{"compound": "LaRh₂As₂ (lanthanum rhodium arsenide)", "space_group": "I4/mmm", "method": "DFT (r2SCAN)", "occupation n_5d per La atom": 2.2, "occupied La 5d band centre relative to EF [eV]": -2.80, "occupation n_4f per La atom": 0.2, "occupied La 4f band centre relative to EF [eV]": -1.89, "occupation n_4d per Rh atom": 8.2, "occupied Rh 4d band centre relative to EF [eV]": -3.22}
{"compound": "Ho3Pd2Ga9", "space_group": "Immm", "method": "DFT (r2SCAN)", "occupation n_4p per Ga atom": 2.2, "occupied Ga 4p band centre relative to EF [eV]": -3.97}
{"compound": "Zn-Ga compound Zn₇Ga", "space_group": "Fm3̄m", "method": "DFT (r2SCAN)", "occupation n_3d per Zn atom": 10, "occupied Zn 3d band centre relative to EF [eV]": -7.88, "occupation n_4s per Ga atom": 1.7, "occupied Ga 4s band centre relative to EF [eV]": -6.76, "occupation n_4p per Ga atom": 3.4, "occupied Ga 4p band centre relative to EF [eV]": -4.36}
{"compound": "La₂Ir₃ZnGe₄ (lanthanum iridium zinc germanide)", "space_group": "P4̄m2", "method": "DFT (r2SCAN)", "occupation n_5d per La atom": 2.2, "occupied La 5d band centre relative to EF [eV]": -2.73, "occupation n_4f per La atom": 0.2, "occupied La 4f band centre relative to EF [eV]": -1.86, "occupation n_5d per Ir atom": 8.1, "occupied Ir 5d band centre relative to EF [eV]": -2.74}
{"compound": "Sb2O3(TeO3)2", "space_group": "P21/c", "method": "DFT (r2SCAN)", "occupation n_5s per Sb atom": 0.6, "centroid of the occupied Sb 5s PDOS (E_VBM = 0) [eV]": -8.40, "occupation n_5p per Sb atom": 1.1, "centroid of the occupied Sb 5p PDOS (E_VBM = 0) [eV]": -4.96, "occupation n_5s per Te atom": 1.4, "centroid of the occupied Te 5s PDOS (E_VBM = 0) [eV]": -7.86}
{"compound": "Rh₂NbGe (rhodium niobium germanide)", "space_group": "I4/mmm", "method": "DFT (r2SCAN)", "occupation n_4d per Rh atom": 8.3, "occupied Rh 4d band centre relative to EF [eV]": -3.17, "occupation n_4d per Nb atom": 4.1, "occupied Nb 4d band centre relative to EF [eV]": -3.41, "occupation n_4s per Ge atom": 1.3, "occupied Ge 4s band centre relative to EF [eV]": -10.03}
{"compound": "Ca₄NBr₅", "space_group": "C2/m", "method": "r2SCAN+rVV10", "occupation n_2p per N atom": 4.9, "centroid of the occupied N 2p PDOS (E_VBM = 0) [eV]": -0.26, "occupation n_4p per Br atom": 5.7, "centroid of the occupied Br 4p PDOS (E_VBM = 0) [eV]": -2.72}
{"compound": "C₁₄H₂₀FNOS", "space_group": "P2₁", "method": "r2SCAN+rVV10", "occupation n_2p per N atom": 3.4, "centroid of the occupied N 2p PDOS (E_VBM = 0) [eV]": -3.73, "occupation n_3p per S atom": 2.6, "centroid of the occupied S 3p PDOS (E_VBM = 0) [eV]": -4.58, "occupation n_2p per F atom": 5.2, "centroid of the occupied F 2p PDOS (E_VBM = 0) [eV]": -6.08}
{"compound": "La-Ni-Rh compound La₄NiRh", "space_group": "P2₁/m", "method": "DFT (r2SCAN)", "occupation n_4d per Rh atom": 8.3, "occupied Rh 4d band centre relative to EF [eV]": -2.65}
{"compound": "Zr-Ni-Bi compound Zr₆NiBi₂", "space_group": "P6̄2m", "method": "DFT (r2SCAN)", "occupation n_4d per Zr atom": 3.1, "occupied Zr 4d band centre relative to EF [eV]": -1.61, "occupation n_3d per Ni atom": 8.7, "occupied Ni 3d band centre relative to EF [eV]": -2.52, "occupation n_6s per Bi atom": 1.6, "occupied Bi 6s band centre relative to EF [eV]": -11.76}
{"compound": "La₂PdN₂ (lanthanum palladium nitride)", "space_group": "I4/mmm", "method": "DFT (r2SCAN)", "occupation n_2p per N atom": 3.9, "centroid of the occupied N 2p PDOS (E_VBM = 0) [eV]": -2.10}
{"compound": "Nb4Mo3Mn", "space_group": "P4/mmm", "method": "DFT (r2SCAN)", "occupation n_4d per Nb atom": 4.2, "occupied Nb 4d band centre relative to EF [eV]": -2.17, "occupation n_4d per Mo atom": 5.3, "occupied Mo 4d band centre relative to EF [eV]": -2.05, "occupation n_3d per Mn atom": 5.7, "occupied Mn 3d band centre relative to EF [eV]": -2.18}
{"compound": "PaUO₅ (protactinium uranium oxide)", "space_group": "C2/c", "method": "DFT (r2SCAN)", "occupation n_6d per Pa atom": 1.5, "centroid of the occupied Pa 6d PDOS (E_VBM = 0) [eV]": -4.53, "occupation n_5f per Pa atom": 1.5, "centroid of the occupied Pa 5f PDOS (E_VBM = 0) [eV]": -3.27, "occupation n_6d per U atom": 1.5, "centroid of the occupied U 6d PDOS (E_VBM = 0) [eV]": -4.74}
{"compound": "Zr₂TaGe₂ (zirconium tantalum germanide)", "space_group": "P4/mbm", "method": "DFT (r2SCAN)", "occupation n_4d per Zr atom": 3.2, "occupied Zr 4d band centre relative to EF [eV]": -2.12, "occupation n_5d per Ta atom": 4.0, "occupied Ta 5d band centre relative to EF [eV]": -1.62, "occupation n_4s per Ge atom": 1.3, "occupied Ge 4s band centre relative to EF [eV]": -9.35}
{"compound": "ScNi₂B₄ (scandium nickel boride)", "space_group": "Immm", "method": "DFT (r2SCAN)", "occupation n_3d per Sc atom": 2.0, "occupied Sc 3d band centre relative to EF [eV]": -3.66, "occupation n_3d per Ni atom": 8.7, "occupied Ni 3d band centre relative to EF [eV]": -2.80, "occupation n_2p per B atom": 2.6, "occupied B 2p band centre relative to EF [eV]": -4.84}
{"compound": "Zn₂FeCr₃O₈ (zinc iron chromium oxide)", "space_group": "R3̄m", "method": "r2SCAN+U", "occupation n_2p per O atom": 5.2, "centroid of the occupied O 2p PDOS (E_VBM = 0) [eV]": -3.68}
{"compound": "Dy₄N₂Te₃", "space_group": "P2₁/c", "method": "r2SCAN+rVV10", "occupation n_5p per Te atom": 4.7, "centroid of the occupied Te 5p PDOS (E_VBM = 0) [eV]": -2.00}
{"compound": "AgCu₈Se₆ (silver copper selenide)", "space_group": "R3̄", "method": "DFT (r2SCAN)", "occupation n_4d per Ag atom": 9.8, "occupied Ag 4d band centre relative to EF [eV]": -4.02, "occupation n_3d per Cu atom": 9.7, "occupied Cu 3d band centre relative to EF [eV]": -2.58, "occupation n_4p per Se atom": 4.7, "occupied Se 4p band centre relative to EF [eV]": -3.46}
{"compound": "Er-Pt compound ErPt₂", "space_group": "Fd3̄m", "method": "DFT (r2SCAN)", "occupation n_5d per Er atom": 2.1, "occupied Er 5d band centre relative to EF [eV]": -3.22, "occupation n_5d per Pt atom": 8.9, "occupied Pt 5d band centre relative to EF [eV]": -3.71}
{"compound": "Dy₅CoSb₂ (dysprosium cobalt antimonide)", "space_group": "Pnma", "method": "r2SCAN+rVV10", "occupation n_5d per Dy atom": 2.2, "occupied Dy 5d band centre relative to EF [eV]": -1.96, "occupation n_3d per Co atom": 7.9, "occupied Co 3d band centre relative to EF [eV]": -1.76, "occupation n_5s per Sb atom": 1.5, "occupied Sb 5s band centre relative to EF [eV]": -9.93}
{"compound": "ZrFeIrAl", "space_group": "F-43m", "method": "DFT (r2SCAN)", "occupation n_3p per Al atom": 2.4, "centroid of the occupied Al 3p PDOS (E_VBM = 0) [eV]": -3.46}
{"compound": "Ni-Pt-Al compound Ni₂PtAl", "space_group": "I4̄m2", "method": "DFT (r2SCAN)", "occupation n_3d per Ni atom": 8.8, "occupied Ni 3d band centre relative to EF [eV]": -1.89, "occupation n_5d per Pt atom": 9.1, "occupied Pt 5d band centre relative to EF [eV]": -4.20, "occupation n_3p per Al atom": 2.4, "occupied Al 3p band centre relative to EF [eV]": -4.46}
{"compound": "Na3GaH6", "space_group": "Cmc21", "method": "DFT (r2SCAN)", "occupation n_4s per Ga atom": 0.9, "centroid of the occupied Ga 4s PDOS (E_VBM = 0) [eV]": -7.71, "occupation n_4p per Ga atom": 2.1, "centroid of the occupied Ga 4p PDOS (E_VBM = 0) [eV]": -3.25, "occupation n_1s per H atom": 1.3, "centroid of the occupied H 1s PDOS (E_VBM = 0) [eV]": -2.56}
{"compound": "Ag2BiGaS4", "space_group": "Pmn21", "method": "DFT (r2SCAN)", "occupation n_4d per Ag atom": 9.8, "centroid of the occupied Ag 4d PDOS (E_VBM = 0) [eV]": -2.87, "occupation n_6s per Bi atom": 1.9, "centroid of the occupied Bi 6s PDOS (E_VBM = 0) [eV]": -10.47, "occupation n_6p per Bi atom": 2.2, "occupation n_4s per Ga atom": 1.0}
{"compound": "YRu₂As₂ (yttrium ruthenium arsenide)", "space_group": "I4/mmm", "method": "DFT (r2SCAN)", "occupation n_4p per As atom": 3.4, "occupied As 4p band centre relative to EF [eV]": -5.24}
{"compound": "BaPd₃Sb (barium palladium antimonide)", "space_group": "Imma", "method": "DFT (r2SCAN)", "occupation n_5p per Ba atom": 6.0, "occupied Ba 5p band centre relative to EF [eV]": -13.70, "occupation n_4d per Pd atom": 9.5, "occupied Pd 4d band centre relative to EF [eV]": -2.78, "occupation n_5s per Sb atom": 1.5, "occupied Sb 5s band centre relative to EF [eV]": -10.21}
{"compound": "Ta₂VSi₆ (tantalum vanadium silicide)", "space_group": "C222", "method": "DFT (r2SCAN)", "occupation n_5d per Ta atom": 4.5, "occupied Ta 5d band centre relative to EF [eV]": -3.19, "occupation n_3d per V atom": 4.2, "occupied V 3d band centre relative to EF [eV]": -2.07, "occupation n_3p per Si atom": 2.7, "occupied Si 3p band centre relative to EF [eV]": -4.66}
{"compound": "Pd₉In₂Sb (palladium indium antimonide)", "space_group": "P4/mmm", "method": "DFT (r2SCAN)", "occupation n_4d per Pd atom": 9.4, "occupied Pd 4d band centre relative to EF [eV]": -2.55, "occupation n_5s per In atom": 1.1, "occupied In 5s band centre relative to EF [eV]": -5.84, "occupation n_5p per In atom": 1.9, "occupied In 5p band centre relative to EF [eV]": -3.58}
{"compound": "RbCoRhCl6", "space_group": "C2", "method": "r2SCAN+U+rVV10", "occupation n_3p per Cl atom": 5.5, "centroid of the occupied Cl 3p PDOS (E_VBM = 0) [eV]": -2.65}
{"compound": "Fe₇O₂F₁₄", "space_group": "P1̄", "method": "r2SCAN+U", "occupation n_3d per Fe atom": 5.8, "centroid of the occupied Fe 3d PDOS (E_VBM = 0) [eV]": -5.64, "occupation n_2p per O atom": 5.1, "centroid of the occupied O 2p PDOS (E_VBM = 0) [eV]": -3.66, "occupation n_2p per F atom": 5.7, "centroid of the occupied F 2p PDOS (E_VBM = 0) [eV]": -5.29}
{"compound": "Cu₂GeO₃", "space_group": "Imm2", "method": "DFT (r2SCAN)", "occupation n_2p per O atom": 5.1, "occupied O 2p band centre relative to EF [eV]": -5.69}
{"compound": "Ti-V-W compound TiV₄W₂", "space_group": "P1", "method": "DFT (r2SCAN)", "occupation n_3d per Ti atom": 2.9, "occupied Ti 3d band centre relative to EF [eV]": -1.44, "occupation n_3d per V atom": 3.9, "occupied V 3d band centre relative to EF [eV]": -1.48, "occupation n_5d per W atom": 5.1, "occupied W 5d band centre relative to EF [eV]": -2.16}